Ti<sub>5</sub>Ge<sub>4</sub> in Pnma, No. 62, compare: mixture by LDA -> volume in the local-density approximation 15.17 Å3/atom, LDA formation energy -0.783 eV atom⁻¹